Simulation summary

formula & space group & method & result \\
\hline
AgScS2 & C2/m, #12 & DFT-r2SCAN & EFG tensor eigenvalue V_zz for Ag 11.9 ×10²¹ V/m²; EFG asymmetry parameter η at the Ag site 0.80; EFG tensor eigenvalue V_zz for Sc 0.23 ×10²¹ V/m²; EFG asymmetry parameter η at the Sc site 0.50; Sc NQCC (absolute value) 1.23 MHz; highest pure quadrupole resonance frequency of scandium 0.257 MHz \\
CaLaCuGaO5 & Cm, #8 & r²SCAN+U & EFG tensor eigenvalue V_zz for Ca -2.13 ×10²¹ V/m²; EFG asymmetry parameter η at the Ca site 0.29; Ca NQCC (absolute value) 2.10 MHz; highest pure quadrupole resonance frequency of calcium 0.446 MHz; EFG tensor eigenvalue V_zz for La -11.0 ×10²¹ V/m²; EFG asymmetry parameter η at the La site 0.40 \\